Calculated properties

Compound	Method	Separation between the metal and substrate slabs [Å]
Pt(111) on MgSiN2(010) (β-NaFeO2 structure)	r²SCAN+rVV10	2.00